Calculated properties

1. La₃Nb₈O₂₄ (C2/m, no. 12), (001) face, top layer a half layer of O, then 4 Nb: DFT (r2SCAN) E_vac − EF 5.43 eV
2. LaSc₂Pt₄Al (R3̄m, no. 166): DFT (r2SCAN) shortest Pt–Al bond length 2.57 Å, shortest Sc–Pt bond length 2.69 Å, shortest La–Pt bond length 3.18 Å
3. C₁₁H₁₂Cl₃NO₃ (P1̄, no. 2): r2SCAN+rVV10 energy offset between the first and second valence bands 0.14 eV
4. La₂Fe₃Si₅ (Ibam, no. 72): DFT (r2SCAN) ΔEf -0.47 eV atom⁻¹